formula & space group & method & result \\
\hline
Al$_{2}$Se$_{2}$ClBr & Pmm2 & PET-MAD-S 1.6+D3(BJ) (machine-learned potential) & volume 22.5 Å³ per atom \\
RbIn2Cl2F5 & I4/mmm & r2SCAN+rVV10 & magnetic moment 0.00 μB per atom \\
LiPtH$_{2}$ & R$\bar{3}$m & r2SCAN & formation energy -0.39 eV per atom \\
LiBa$_{4}$Sb$_{3}$O$_{12}$ & Im$\bar{3}$m & r2SCAN & density 6.61 g/cm³; energy above competing phases -41 meV/atom; cohesive energy 4.95 eV/atom \\